According to DFT (PBEsol), K3AuGe4 (space group Pmmn) has a volume of the conventional unit cell of 474.2 Å³ and a number of formula units Z of 2.
According to r2SCAN meta-GGA, CaCdV2O7 (calcium cadmium vanadium oxide) (space group C2) has a volume of the conventional unit cell of 316.2 Å³ and a number of atoms in the cell of 22.
At the r2SCAN meta-GGA level, TiTaC2 (titanium tantalum carbide) (space group R-3m) shows a volume of the conventional unit cell (hexagonal axes) of 127.8 Å³, a number of formula units Z of 3 and a volume per atom of 10.65 Å³.
According to r2SCAN meta-GGA, Y4Ga2O (space group Cmce) has a volume of the conventional unit cell of 645.7 Å³ and a number of atoms in the cell of 28.
At the r2SCAN meta-GGA level, ZrCrB (zirconium chromium boride) (space group P4/nmm) shows a volume of the conventional unit cell (Z = 2) of 77.10 Å³.
At the r2SCAN meta-GGA level, Sr2ScPaO6 (strontium scandium protactinium oxide) (space group P21/c) shows a volume of the conventional unit cell (20 atoms) of 291.2 Å³.
At the r2SCAN meta-GGA level, Ni3RuSi2 (nickel ruthenium silicide) (space group Pmc21) shows a volume of the conventional unit cell of 137.2 Å³ and a number of formula units Z of 2.
At the DFT (PBEsol) level, PtNi (space group P213) shows a volume of the conventional unit cell (Z = 4) of 105.4 Å³ and a volume per atom of 13.17 Å³.
At the r²SCAN+rVV10 level, MgZnO2 (magnesium zinc oxide) (space group I41/amd) shows a volume of the conventional unit cell of 151.0 Å³ and a number of formula units Z of 4.
According to EAM (force field), Fe2Pt2PdNi (space group P4mm) has a volume of the conventional unit cell of 77.37 Å³, a number of formula units Z of 1 and a volume per atom of 12.89 Å³.
According to WC, Y3NbO7 (yttrium niobium oxide) (space group Cmmm) has a volume of the conventional unit cell (22 atoms) of 292.1 Å³ and a volume per atom of 13.28 Å³.
According to DFT-LDA, Tl2Ga2STe3 (space group P3m1) has a volume of the conventional unit cell of 240.2 Å³ and a number of formula units Z of 1.